DFT results

Compound, Symmetry, Theory, Unit-cell volume [Å³], Number of atoms in the cell, Volume per atom [Å³]
TiZrSn2S8, "C2/m, no. 12", PET-OMat-S (machine-learned potential), 560.5, 24, 23.35